Ni5AlSb (space group P4/mmm) was studied in r²SCAN, where its average Bader volume per Ni atom equals 13.0 Å3, its average Bader volume per Al atom equals 5.0 Å3 and its average Bader volume per Sb atom equals 19.9 Å3.
Within r²SCAN, the magnesium tin fluoride MgSnF4 (space group Cmc21) is found to have an average Bader volume per Mg atom of 4.6 Å3, an average Bader volume per Sn atom of 21.4 Å3 and an average Bader volume per F atom of 14.4 Å3.
Within r²SCAN, Sc3MnAl3Ge2 (space group P-62m) is found to have an average Bader volume per Sc atom of 11.7 Å3, an average Bader volume per Mn atom of 24.6 Å3, an average Bader volume per Al atom of 12.8 Å3 and an average Bader volume per Ge atom of 29.3 Å3.
TlCdTeCl (space group P3m1) was studied in r²SCAN+rVV10, where its average Bader volume per Tl atom equals 32.5 Å3, its average Bader volume per Cd atom equals 23.6 Å3, its average Bader volume per Te atom equals 43.8 Å3 and its average Bader volume per Cl atom equals 35.0 Å3.
the Np-Al compound NpAl3 (space group Pm-3m) was studied in r²SCAN, where its average Bader volume per Np atom equals 23.1 Å3 and its average Bader volume per Al atom equals 18.2 Å3.
Within r²SCAN, the iridium palladium boride IrPd3B2 (space group C2/m) is found to have an average Bader volume per Ir atom of 16.6 Å3, an average Bader volume per Pd atom of 15.5 Å3 and an average Bader volume per B atom of 6.4 Å3.
Within r²SCAN, the iron cobalt nickel nitride Fe2CoNiN (space group P4/mmm) is found to have an average Bader volume per Fe atom of 10.5 Å3, an average Bader volume per Co atom of 13.1 Å3, an average Bader volume per Ni atom of 10.9 Å3 and an average Bader volume per N atom of 7.9 Å3.
Within r²SCAN, the La-Pd-Zn compound LaPd2Zn9 (space group I41/amd) is found to have an average Bader volume per La atom of 22.6 Å3, an average Bader volume per Pd atom of 18.9 Å3 and an average Bader volume per Zn atom of 14.7 Å3.
Within r²SCAN+U+rVV10, the cesium lithium nickel bromide Cs2LiNiBr6 (space group P-3m1) is found to have an average Bader volume per Cs atom of 36.4 Å3, an average Bader volume per Li atom of 3.6 Å3, an average Bader volume per Ni atom of 10.7 Å3 and an average Bader volume per Br atom of 34.9 Å3.
Y2ScCu4Ge2Si2 (space group Immm) was studied in r²SCAN, where its average Bader volume per Y atom equals 14.4 Å3, its average Bader volume per Sc atom equals 11.9 Å3, its average Bader volume per Cu atom equals 14.2 Å3, its average Bader volume per Ge atom equals 23.5 Å3 and its average Bader volume per Si atom equals 18.5 Å3.
the Mg-Ir-Ga compound Mg4IrGa (space group I4/mcm) was studied in r²SCAN, where its average Bader volume per Mg atom equals 9.0 Å3, its average Bader volume per Ir atom equals 44.9 Å3 and its average Bader volume per Ga atom equals 34.7 Å3.
tetragonal Mo2NiB2 was studied in r²SCAN, where its average Bader volume per Mo atom equals 12.2 Å3, its average Bader volume per Ni atom equals 10.4 Å3 and its average Bader volume per B atom equals 8.3 Å3.
Within r²SCAN+rVV10, C8H7BaNO5 (space group P-1) is found to have an average Bader volume per Ba atom of 24.6 Å3, an average Bader volume per C atom of 9.0 Å3, an average Bader volume per O atom of 16.6 Å3, an average Bader volume per N atom of 14.5 Å3 and an average Bader volume per H atom of 3.8 Å3.
K4Sb3 (space group Cmcm) was studied in r²SCAN+rVV10, where its average Bader volume per K atom equals 25.2 Å3 and its average Bader volume per Sb atom equals 58.1 Å3.
monoclinic CsSnCl3 was studied in r²SCAN+rVV10, where its average Bader volume per Cs atom equals 37.4 Å3, its average Bader volume per Sn atom equals 27.5 Å3 and its average Bader volume per Cl atom equals 32.9 Å3.
Within r²SCAN, Y2CrNiSi2C (space group Cm) is found to have an average Bader volume per Y atom of 14.7 Å3, an average Bader volume per Cr atom of 12.0 Å3, an average Bader volume per Ni atom of 14.3 Å3, an average Bader volume per Si atom of 20.9 Å3 and an average Bader volume per C atom of 14.0 Å3.
Within r²SCAN, the Zr-Fe-Al compound ZrFe4Al (space group F-43m) is found to have an average Bader volume per Zr atom of 13.6 Å3, an average Bader volume per Fe atom of 14.0 Å3 and an average Bader volume per Al atom of 11.8 Å3.
Within r²SCAN+rVV10, Rb3NaTe2 (space group Ibam) is found to have an average Bader volume per Rb atom of 33.0 Å3, an average Bader volume per Na atom of 11.3 Å3 and an average Bader volume per Te atom of 69.3 Å3.
Rb2MgNp2Se6 (space group C2/m) was studied in r²SCAN+rVV10, where its average Bader volume per Rb atom equals 29.2 Å3, its average Bader volume per Mg atom equals 6.5 Å3, its average Bader volume per Np atom equals 20.2 Å3 and its average Bader volume per Se atom equals 38.5 Å3.
Within r²SCAN+U, Sr4Y2Cu4Fe2O15 (space group Fmmm) is found to have an average Bader volume per Sr atom of 16.2 Å3, an average Bader volume per Y atom of 11.8 Å3, an average Bader volume per Cu atom of 9.3 Å3, an average Bader volume per Fe atom of 8.3 Å3 and an average Bader volume per O atom of 12.5 Å3.
Within r²SCAN, BiGaO3 (space group Pnma) is found to have an average Bader volume per Bi atom of 16.2 Å3, an average Bader volume per Ga atom of 6.9 Å3 and an average Bader volume per O atom of 11.7 Å3.
Within r²SCAN+U, CaLaFeVO6 (space group Pc) is found to have an average Bader volume per Ca atom of 11.5 Å3, an average Bader volume per La atom of 17.0 Å3, an average Bader volume per Fe atom of 7.3 Å3, an average Bader volume per V atom of 6.7 Å3 and an average Bader volume per O atom of 12.1 Å3.
ordered CrTeI0.5Cl0.5 (space group Pmm2) was studied in r²SCAN+rVV10, where its average Bader volume per Cr atom equals 11.8 Å3, its average Bader volume per Te atom equals 33.7 Å3, its average Bader volume per I atom equals 42.7 Å3 and its average Bader volume per Cl atom equals 30.1 Å3.
Within r²SCAN, Ge2B2O5 (space group P1) is found to have an average Bader volume per Ge atom of 19.8 Å3, an average Bader volume per B atom of 1.3 Å3 and an average Bader volume per O atom of 13.4 Å3.
Tl3UGe2Se6 (space group C2/m) was studied in r²SCAN+rVV10, where its average Bader volume per Tl atom equals 30.2 Å3, its average Bader volume per U atom equals 20.0 Å3, its average Bader volume per Ge atom equals 18.4 Å3 and its average Bader volume per Se atom equals 30.1 Å3.
the lanthanum magnesium copper germanide LaMgCuGe2 (space group I-4m2) was studied in r²SCAN, where its average Bader volume per La atom equals 23.1 Å3, its average Bader volume per Mg atom equals 6.1 Å3, its average Bader volume per Cu atom equals 17.7 Å3 and its average Bader volume per Ge atom equals 26.7 Å3.
Within r²SCAN+rVV10, BaCuCmTe3 (space group Cmcm) is found to have an average Bader volume per Ba atom of 28.2 Å3, an average Bader volume per Cu atom of 16.5 Å3, a mean Bader volume per curium atom of 21.3 Å3 and an average Bader volume per Te atom of 41.1 Å3.
Within r²SCAN, the barium zirconium fluoride Ba3ZrF10 (space group Cmcm) is found to have an average Bader volume per Ba atom of 23.5 Å3, an average Bader volume per Zr atom of 9.3 Å3 and an average Bader volume per F atom of 14.2 Å3.
Within r²SCAN, Mg6In2Ga (space group P-62m) is found to have an average Bader volume per Mg atom of 8.3 Å3, an average Bader volume per In atom of 49.9 Å3 and an average Bader volume per Ga atom of 45.9 Å3.
Within r²SCAN, the Dy-Co-Sn compound DyCoSn2 (space group P-1) is found to have an average Bader volume per Dy atom of 18.2 Å3, an average Bader volume per Co atom of 16.9 Å3 and an average Bader volume per Sn atom of 26.2 Å3.
Within r²SCAN, the Lu-Rh compound Lu5Rh3 (space group P63/mcm) is found to have an average Bader volume per Lu atom of 17.0 Å3 and an average Bader volume per Rh atom of 29.0 Å3.
Within r²SCAN, YPtCuAl2 (space group I4mm) is found to have an average Bader volume per Y atom of 15.6 Å3, an average Bader volume per Pt atom of 32.6 Å3, an average Bader volume per Cu atom of 23.4 Å3 and an average Bader volume per Al atom of 8.6 Å3.